crystal & space group & functional & avg. Bader vol. (Rh) [Å^3] & avg. Bader vol. (Sn) [Å^3] & avg. Bader vol. (As) [Å^3] \\
\hline
Rh$_{5}$SnAs & P4/mmm, no. 123 & DFT-r2SCAN & 15.9 & 14.3 & 13.1 \\